Calculated properties

At the r²SCANh level, K3Lu8Na3O15 (P3m1) shows a unit cell volume of 408.3 Å³ and a number of formula units Z of 1. At the r²SCAN+D4 level, chalcopyrite AlCuSe2 shows a unit cell volume of 341.8 Å³ and a number of formula units Z of 4. At the DFT-r2SCAN level, AsSc4Se3 (R-3m) shows a unit cell volume (hexagonal axes, Z = 6) of 993.1 Å³. According to PET-OMat-S (machine-learned potential), AlCdY (P63/mmc) has a unit cell volume of 137.7 Å³ and a number of formula units Z of 2. According to r²SCAN0, BeCl2 (I-43m) has a unit cell volume (Z = 48) of 7589 Å³. At the PET-OMAD-S (machine-learned potential) level, Al8TaTi (P2/m) shows a unit cell volume (10 atoms) of 163.3 Å³. According to DFT (LDA), InTe (P63/mmc) has a unit cell volume (4 atoms) of 142.2 Å³. At the MACE-MPA-0 (machine-learned potential) level, Ag3Cu2AuSn2 (R3m) shows a unit cell volume (hexagonal axes, Z = 3) of 429.4 Å³ and a volume per atom of 17.89 Å³.